Calculated properties

With r²SCAN+D3(BJ), we obtain for SiF4 [No. 217] a minimum optical phonon frequency ω_min at the Γ point (imaginary modes negative) of 136.3 cm⁻¹.